Calculated properties

ZrTaCSn [P63mc] / MACE-MPA-0 (machine-learned potential) / volume of the unit cell: 135.4 Å³ / number of formula units Z: 2
CuTaF6 [P42/mcm] / r2SCAN+rVV10 / volume of the unit cell (Z = 2): 196.6 Å³
HfThCl8 [I-4m2] / PET-OMat-S (machine-learned potential) / volume of the unit cell: 518.0 Å³ / number of atoms in the cell: 20
bismuth telluride (Bi2Te3) [R-3m] / PBE+D3(BJ) / volume of the unit cell (hexagonal axes, Z = 3): 504.7 Å³
YLuTa2O8 [C2] / PBE / volume of the unit cell (24 atoms): 294.3 Å³
TiVO3 [Pm-3m] / r2SCAN (remark: not the ground state; doubtful) / volume of the unit cell (5 atoms): 52.59 Å³ / volume per atom: 10.52 Å³
Hf3Cu2Au [P4mm] / r2SCAN / volume of the unit cell: 106.0 Å³ / number of atoms in the cell: 6
SrGeSb2O8 [C2/m] / HSE06 / volume of the unit cell: 349.4 Å³ / number of atoms in the cell: 24 / volume per atom: 14.56 Å³
BaScCuSe3 [Cmcm] / PBEsol / volume of the unit cell (Z = 4): 558.4 Å³
InGa4As4Sb [Imm2] / PBEsol / volume of the unit cell (20 atoms): 497.5 Å³ / volume per atom: 24.88 Å³
Tb3Ir3Ga8 [Immm] / r2SCAN / volume of the unit cell: 502.3 Å³ / number of atoms in the cell: 28
NbRuCoNi [Pmmm] / PET-OMat-S (machine-learned potential) / volume of the unit cell: 52.72 Å³ / number of atoms in the cell: 4
Nd2V2O7 [Fd-3m] / PBEsol / volume of the unit cell (88 atoms): 1032 Å³ / volume per atom: 11.72 Å³
Fr3HF2 [P-3m1] / r2SCAN / volume of the unit cell: 184.4 Å³ / number of atoms in the cell: 6
In5GaSb5As [P3m1] / r2SCAN / volume of the unit cell (Z = 1): 396.7 Å³ / volume per atom: 33.06 Å³
HfMo2N3 [P-6m2] / PBE / volume of the unit cell: 128.5 Å³ / number of formula units Z: 2 / volume per atom: 10.71 Å³
CFN [Imm2] / HSE06+D3 (remark: doubtful) / volume of the unit cell: 102.4 Å³ / number of atoms in the cell: 6
TaTi3Si4 [Pmmm] / PBEsol / volume of the unit cell: 115.9 Å³ / number of atoms in the cell: 8
RbNa6Hg4 [P-6m2] / r2SCAN / volume of the unit cell: 342.3 Å³ / number of formula units Z: 1 / volume per atom: 31.12 Å³
HfTa2Co2Si3 [Cmcm] / PBE / volume of the unit cell (32 atoms): 457.0 Å³
Rh3GaC [Pm-3m] / HSEsol+SOC / volume of the unit cell: 62.37 Å³ / number of formula units Z: 1
cesium sulfide (Cs2S) [Fm-3m] / PBEsol / volume of the unit cell (12 atoms): 515.8 Å³
hafnium disulfide (HfS2) [P42/nmc] / rev-vdW-DF2 / volume of the unit cell: 120.7 Å³ / number of formula units Z: 2
MoSeBr3 [P2/c] / r2SCAN+U+rVV10 / volume of the unit cell (20 atoms): 560.0 Å³ / volume per atom: 28.00 Å³